First-principles data

- PbI2 on CdI2: HSE06 with r²SCAN's spin-orbit shift calculated energy gap of CdI<sub>2</sub> 3.12 eV, calculated energy gap of PbI<sub>2</sub> 2.54 eV